Calculated properties

TlSr2MnO5 (space group Ima2) by r2SCAN+U -> unit cell volume 500.4 Å³, number of atoms in the cell 36